{"compound": "KC3O5N4H", "space_group": "P21/c", "method": "DFT-r2SCAN", "ΔHf [eV atom⁻¹]": -0.35}
{"compound": "monoclinic Au3In2Sn2", "space_group": "C2/m", "method": "DFT-r2SCAN", "DOS at the Fermi level [per eV per atom]": 0.39}
{"compound": "tetragonal Ca2Pd7GaP3", "space_group": "I-4m2", "method": "DFT-r2SCAN", "mean Bader basin volume V_Bader of Ca [Å³]": 12.8, "mean Bader basin volume V_Bader of Pd [Å³]": 18.2, "mean Bader basin volume V_Bader of Ga [Å³]": 12.8, "mean Bader basin volume V_Bader of P [Å³]": 17.4}
{"compound": "orthorhombic Ba2GaSbS5", "space_group": "Pnma", "method": "r2SCAN+rVV10", "u_rms(Ba) along a at 298 K [Å]": 0.112, "Ba rms displacement from equilibrium along b, ⟨u_b²⟩^(1/2), at 298 K [Å]": 0.103, "rms displacement of Ba along c at 298 K [Å]": 0.114, "u_rms(Ga) along a at 298 K [Å]": 0.101, "Ga rms displacement from equilibrium along b, ⟨u_b²⟩^(1/2), at 298 K [Å]": 0.104, "rms displacement of Ga along c at 298 K [Å]": 0.099}
{"compound": "HfCu4Al3", "space_group": "P4/mmm", "system": "on the lattice of HfIr4Al3", "method": "DFT-PBEsol", "density of electronic states g(E) within roughly 0.2 eV on either side of the Fermi level [states/eV per atom]": 0.308}
{"compound": "tetragonal Y2ScInSb4", "space_group": "I-4m2", "method": "PET-MAD-S 1.6 (machine-learned potential)", "cell volume per atom [Å³ per atom]": 28.8}
{"compound": "triclinic CuAu3Ga", "space_group": "P-1", "method": "DFT-r2SCAN", "elastic constant C45 [GPa]": 5.0, "elastic constant C46 [GPa]": -0.8, "elastic constant C56 [GPa]": 1.0}
{"compound": "cubic ordered Sr0.875Ca0.125", "space_group": "Fm-3m", "method": "DFT-r2SCAN", "interband ε2 at 3 eV": 2.3, "interband ε2 at 5 eV": 1.7}
{"compound": "monoclinic La3Ru2Sn7", "space_group": "P2/m", "system": "Sb-on-Sn substitution (site 3 of 4), 1/14 substitution", "method": "rev-vdW-DF2", "remark": "doubtful: it includes the strain energy of another functional's geometry", "substitutional energy [eV]": -0.23}
{"compound": "rhombohedral Mg2CoCr3S8", "space_group": "R-3m", "system": "at T = 600 K", "method": "DFT-r2SCAN", "3rd-order/2nd-order force ratio in percent for thermal displacements with classical statistics": 22, "Γ_4ph as a percentage of Γ_total for heat-carrying phonons": 8, "tunnelling contribution as a percentage of thermal conductivity": 3}
{"compound": "triclinic Sc2Bi3SbTe9", "space_group": "P1", "system": "neutral Te antisite on the Sc site (site 2 of 2), pure-element reservoirs, 30-atom supercell", "method": "SCAN+rVV10", "remark": "doubtful: it includes the strain energy of another functional's geometry", "formation enthalpy [eV]": 3.95}
{"compound": "hexagonal Hf3Fe2Zn3", "space_group": "P-62m", "method": "DFT-r2SCAN", "free-carrier plasma frequency [eV]": 3.47, "r.m.s. Fermi speed [×10⁵ m/s]": 3.70, "ρ·λ [×10⁻¹⁶ Ω m²]": 17.4, "smallest intraband plasma frequency [eV]": 1.98, "plasma frequency along the direction where it is highest [eV]": 5.31, "resistivity–mean free path product along the best axis [×10⁻¹⁶ Ω m²]": 7.90}